Crystal; Symmetry; System; Functional; Mean linear thermal expansion coefficient at 300 K [10⁻⁶/K]; Mean Grüneisen parameter at 300 K; Heat capacity at constant pressure at 300 K [J/(mol K)]; Entropy at 298.15 K [J/(mol K)]; experiment
CsCl-type SiRu; Pm-3m; -; PET-OMAD-S (machine-learned potential); 9.693; 2.422; 45.36; 50.34; -
Al4Sb3P; P-43m; -; GGA-PBE; 4.782; 0.592; 180.24; 244.08; -
LiF; -; at p = 5 GPa; GGA-PBEsol; 22.73; 1.524; 39.94; 31.26; "LiF (Fm-3m) at ambient pressure: linear thermal expansion coefficient 34.2 10⁻⁶/K, heat capacity 41.9 J/(mol K) (298.15 K); LiF (rock salt, Fm-3m) at ambient pressure: Grüneisen parameter 1.65 (low-temperature limit); LiF (rock-salt, Fm-3m) at ambient pressure: standard entropy 35.65 J/(mol K) (298 K)"
Nb; -; -; GGA-PBEsol; 7.372; 1.717; 25.09; 35.59; linear thermal expansion coefficient 7.31 10⁻⁶/K (293 K), Grüneisen parameter 1.68, heat capacity 24.9 J/(mol K) (bcc, 293 K), standard entropy 36.27 J/(mol K) (298 K)